RhYBa$_2$O$_6$ in Fm$\bar{3}$m by r2SCAN -> net magnetic moment 2.0 μB/formula unit
MoV$_3$O$_6$ in R3 by LDA (remark: other calculations of this phase find no net moment) -> total magnetic moment 3.05 μB per formula unit
SnCo$_3$MnV in C2/m by r2SCAN (remark: the magnetic order is undecided) -> net magnetic moment 0.00 μB/formula unit
CuIn$_2$Co in P4/mmm by PBEsol+SOC (remark: not the ground state) -> total magnetization per formula unit 0.70 μB